First-principles data

Crystal	Symmetry	Functional	Electronic specific heat coefficient C<sub>el</sub>/T [mJ/(mol K²)]
Mg2ZrRu4Ge	P4/mmm	PBEsol+DMFT	21.568
Sc2Ti2CBi2	I4/mmm	PBEsol+DMFT	10.892